NdOCl(001)/MgO(100) heterostructure / r2SCAN+rVV10 with HSE06 band edges (remark: 4f levels left out) / VBO (NdOCl − MgO) -1.94 eV / CBO (NdOCl − MgO) -2.70 eV
CoNiPd2 (space group P4/mmm) / DFT (r2SCAN) / largest local moment 2.18 μ_B / magnetic polarization J 0.80 T / spin polarization ratio at the Fermi energy (absolute value) 79 % / energy of the lowest non-ferromagnetic order relative to the ferromagnetic state 37 meV per magnetic atom
BaGe6N8 (space group Imm2) / DFT (r2SCAN) / B/G ratio 1.65 / speed of sound (longitudinal) 6.57 km s⁻¹ / transverse elastic wave velocity vt 3.80 km s⁻¹ / mean sound speed 4.22 km s⁻¹ / characteristic Debye temperature Θ 523 K / amorphous limit of the lattice thermal conductivity 1.4 W/(m K)
Cs2NaAs (space group P63/mmc) / r2SCAN+rVV10 / effective mass of electrons 0.20 m0
rhombohedral MgS (magnesium sulphide) (space group R3m) / DFT (r2SCAN) / electron–LO-phonon coupling constant αe 0.904 / electron polaron binding energy 49 meV / electron-polaron mass m_pol 0.33 m0 / hole Fröhlich parameter αh 2.14 / hole-polaron binding energy Eb 118 meV / polaron-renormalised hole mass 2.6 m0
cubic CrZn₇ (space group Fm3̄m) / DFT (r2SCAN) / Drude plasma energy ħΩ_p 4.49 eV / square root of the mean-square Fermi velocity 6.03 ×10⁵ m/s / ρλ 16.8 ×10⁻¹⁶ Ω m²
tetragonal In₄NPSbAs (space group I4̄) / mBJ / computed band-gap energy 0.23 eV
triclinic C₃₀H₃₆B₂O₄ (space group P1̄) / r2SCAN+rVV10 / effective mass of electrons 13.00 m0
tetragonal UNI (space group P4/nmm), ultrathin sheet, 2 layers / rVV10 / cleaving energy 0.38 J m⁻²
monoclinic La₂AuAs₂O (space group C2/m) / HSE06 + SOC / undoped Seebeck coefficient along the third-best conducting direction at 300 K -231 μV K⁻¹ / undoped Seebeck coefficient along the third-best conducting direction at 600 K -229 μV K⁻¹ / undoped Seebeck coefficient along the third-best conducting direction at 900 K -235 μV K⁻¹
ML MoSi₂N₄ in contact with Pb(111) / r2SCAN+rVV10 with HSE06 band edges (remark: this method failed a lab check: a barrier's change between two contacts, against spectra) / n-type SBH 0.131 eV / p-type SBH 2.246 eV
tetragonal Zn₂Al₂Sn (space group I4/mmm) / DFT (r2SCAN) / lightness in the CIE L*a*b* color space 93 / colour parameter a* 0.00 / b* 0.00 / C* 1